According to DFT (r2SCAN), the Mössbauer signal from 155Gd nuclei in Gd3MoO7 (Pnma) has a site-averaged isomer shift δIS (rel. to SmPd3 source) of 0.54 mm/s.